Computed values

Fe6Co (11-20) (R-3), 5.2-Å-thick slab | PBEsol | net magnetic moment 2.54 μB per atom
LaFe2Pb (P63/mmc) | r2SCAN | net magnetic moment 1.13 μB per atom
C8H24F6N2Tc (R-3) | r2SCAN+rVV10 | net magnetic moment 0.07 μB per atom
TiFeIr2 (Fm-3m) | r2SCAN | net magnetic moment 1.07 μB per atom
half-Heusler TiCoSn | r2SCAN+D4 (remark: in its own antiferromagnetic order) | net magnetic moment 0.00 μB per atom [measured: saturation moment per atom = 0.119 μB (C1_b half-Heusler)]
NaCl-type TbTe, under biaxial strain of +2% in the (110) plane | PBEsol (remark: doubtful: the cells may be in different spin or electronic states, so their differences needn't come from the stated change) | net magnetic moment 2.79 μB per atom
Ca2CoZnC (P4/mmm) | r2SCAN | net magnetic moment 0.00 μB per atom
FeNi5 (Cmmm), uniaxially strained by +3% along [001] | r2SCAN | net magnetic moment 1.08 μB per atom